MACE-MPA-0 (machine-learned potential) run on GaMn2NRu in P4/mmm finished: cell volume (Z = 1) = 58.93 Å³, volume per atom = 11.79 Å³
DFT-PBEsol run on Sc3HfZr2Ir6 in Cmmm finished: volume of the unit cell (24 atoms) = 402.4 Å³
rev-vdW-DF2 run on PbBr2 in Cmce (remark: doubtful: a label or description may not fit the structure that was computed) finished: volume of the conventional unit cell = 437.9 Å³, number of formula units Z = 4
AM05 run on GaIn3N6Sc2 in Cm finished: volume of the unit cell (24 atoms) = 348.9 Å³
DFT (r2SCAN) run on La2FeAuC in P4/mmm finished: unit cell volume (5 atoms) = 108.5 Å³
rev-vdW-DF2 run on BrCY in C2/m finished: unit cell volume = 256.3 Å³, number of atoms in the cell = 12, volume per atom = 21.36 Å³
PET-MAD-S 1.6 (machine-learned potential) run on NbZnZr in I4mm finished: unit cell volume (6 atoms) = 109.6 Å³
DFT (r2SCAN) run on B3Ti2 in Cmcm finished: unit cell volume (20 atoms) = 186.6 Å³, volume per atom = 9.330 Å³
vdW-DF3-opt1 run on O3PtSr in P63/mmc finished: cell volume V = 138.4 Å³, number of atoms in the cell = 10
DFT-PBE run on MoNbO8V2 in Pmmm finished: conventional cell volume (12 atoms) = 132.0 Å³, volume per atom = 11.00 Å³
r²SCAN+rVV10 run on AsIr2La6Se3 in C2/m finished: unit cell volume = 674.9 Å³, number of formula units Z = 2, volume per atom = 28.12 Å³
DFT (r2SCAN) run on B3Mo2NiW in Cmcm finished: conventional cell volume (28 atoms) = 287.0 Å³, volume per atom = 10.25 Å³
r²SCAN+rVV10 run on I6InNp in C2 finished: volume of the conventional unit cell (16 atoms) = 677.1 Å³
PET-OMat-S (machine-learned potential) run on Hg4S2Te3Zn in R3m finished: volume of the unit cell (hexagonal axes) = 940.8 Å³, number of formula units Z = 3
DFT (r2SCAN) run on InSb finished: volume of the conventional unit cell = 281.8 Å³, number of atoms in the cell = 8
DFT (r2SCAN) run on Al3N4Y in Cm finished: cell volume (Z = 2) = 195.2 Å³, volume per atom = 12.20 Å³
DFT-PBE run on GdNaS2 in R-3m finished: unit cell volume (hexagonal axes) = 282.4 Å³, number of formula units Z = 3
r²SCAN+U run on BaCa3O12Ti4 in P4/mmm finished: cell volume = 236.0 Å³, number of formula units Z = 1
DFT (LDA) run on wurtzite GaSb in P63mc finished: volume of the unit cell (4 atoms) = 111.0 Å³, volume per atom = 27.75 Å³
hybrid DFT (HSE06) run on HfZrTi2Ni4Ge4 in Pm finished: volume of the unit cell (12 atoms) = 187.4 Å³
DFT (LDA) run on Ag2Al2STe3 in C2 finished: unit cell volume = 428.3 Å³, number of formula units Z = 2
DFT-PBEsol run on Li6NBr3 in P-3m1 finished: unit-cell volume (Z = 1) = 159.0 Å³
MS2 run on CuRh in R-3m finished: conventional cell volume (hexagonal axes) = 75.82 Å³, number of atoms in the cell = 6, volume per atom = 12.64 Å³
r²SCANh run on As11BiGa16P4 in I-42m finished: volume of the unit cell (64 atoms) = 1436 Å³